First-principles data

formula; space group; theory; result
intermetallic TaNi3; Pm-3n; PET-OMat-S (machine-learned potential); "unit cell volume 100.4 Å³; number of atoms in the cell 8; volume per atom 12.55 Å³"
CaBe2Ge2-type SrPt2As2; -; r²SCAN; "unit cell volume (Z = 2) 200.3 Å³; volume per atom 20.03 Å³"
intermetallic Pd5Ga; C2/m; r²SCAN; "unit cell volume 177.2 Å³; number of formula units Z 2"
KNiPdF5; Amm2; r2SCAN+U; unit cell volume (Z = 2) 220.5 Å³
Sc7HfO4N4; R-3m; r²SCAN; unit cell volume (hexagonal axes, 48 atoms) 538.1 Å³
potassium cadmium phosphide (K4CdP2); R-3m; r2SCAN+rVV10; "unit cell volume (hexagonal axes) 742.4 Å³; number of formula units Z 3"
lithium iron molybdenum oxide (Li2Fe2MoO5); P1; r2SCAN+U; unit cell volume (Z = 2) 194.2 Å³
CuPt-ordered InGaAs2; R3m; GGA-PBEsol; "unit cell volume (hexagonal axes) 305.0 Å³; number of formula units Z 3"
magnesium zirconium oxide (Mg2Zr3O8); C2/m; r²SCAN; "unit cell volume 335.9 Å³; number of atoms in the cell 26"
lutetium lead oxide (Lu2Pb2O7); Fd-3m; MACE-MPA-0 (machine-learned potential); "unit cell volume 1184 Å³; number of atoms in the cell 88"
SnSiC2; P63mc; PET-OMAD-S (machine-learned potential); "unit cell volume (8 atoms) 104.5 Å³; volume per atom 13.06 Å³"
calcium cadmium germanide (CaCd3Ge); P4/nmm; GGA-PBEsol; "unit cell volume 230.9 Å³; number of atoms in the cell 10"
yttrium erbium vanadium oxide (YErV2O8); I-4; MACE-MPA-0+D3(BJ) (machine-learned potential); unit cell volume (Z = 2) 287.8 Å³
cobalt lithium gallium germanide (Co4LiGaGe2); P4/mmm; GGA-PBEsol; "unit cell volume 89.58 Å³; number of formula units Z 1"
YCr(BO3)2; R-3; r2SCAN+U; "unit cell volume (hexagonal axes) 305.7 Å³; number of atoms in the cell 30"
silver tantalum chloride (AgTaCl7); Imma; r2SCAN+rVV10; unit cell volume (36 atoms) 972.0 Å³
indium vanadium telluride (InVTe3); P2_1/m; HSE06+D3; unit cell volume (10 atoms) 278.0 Å³
scandium yttrium oxide (ScYO3); R-3c; MACE-MPA-0 (machine-learned potential); unit cell volume (hexagonal axes, Z = 6) 436.5 Å³
InGaSeTe; P63mc; PBE+D3(BJ); "unit cell volume 236.2 Å³; number of atoms in the cell 8"
intermetallic Ta5Co3Sn4; P-43m; r²SCAN; "unit cell volume (12 atoms) 226.9 Å³; volume per atom 18.91 Å³"
TaSbO5; I4mm; MACE-MPA-0 (machine-learned potential); unit cell volume (14 atoms) 265.6 Å³
Sr2AgAuO4; C2/m; HSE; unit cell volume (16 atoms) 250.6 Å³
In5AlP4Sb2; P3m1; r2SCAN+D4; "unit cell volume (Z = 1) 329.4 Å³; volume per atom 27.45 Å³"
MgCrP2O7; P2_1/c; r2SCAN+U; unit cell volume (44 atoms) 507.3 Å³